First-principles data

| Compound | Symmetry | Case | Theory | Result |
|---|---|---|---|---|
| SrO2 | No. 15 | - | SCAN | calculated energy gap 3.4 eV |
| Sn3GeO8 | Immm | neutral Sn vacancy, site 2a at 0 0 0, Sn-rich | r2SCAN meta-GGA | net moment change 0.0 μB |
| La21Mn8C12Bi7 | No. 225 | - | r2SCAN meta-GGA | reflectance at 450 nm 39 %; reflectance at 550 nm 40 %; reflectance at 633 nm 39 %; reflectance at 650 nm 39 % |
| K2Ag2TiSe4 | C222 | - | r2SCAN meta-GGA | static k value 11 |